Compound & Symmetry & Method & Remark & Magnetic moment [μB/formula unit] \\
\hline
Ag7Nb8O24 & R3 & r²SCAN & - & 1.00 \\
LiCe2OsO6 & P21/c & PBEsol & another spin order may be lower & 1.0 \\
Cu7Au & P4/mmm & r2SCAN+rVV10 & - & 0.00 \\
TaVCr4Ga2 & I4/mmm & r²SCAN & doubtful; another spin order may be lower & 7.41 \\
SrZnCl4 & I41/a & r2SCAN+rVV10 & - & 0.00 \\
Co6CuAu & P2/m & r²SCAN & another spin order may be lower & 11.15 \\
La4NiGa12 & Im-3m & PBE & - & 0.00 \\
LiGaO2 & P41212 & r²SCAN & - & 0.00 \\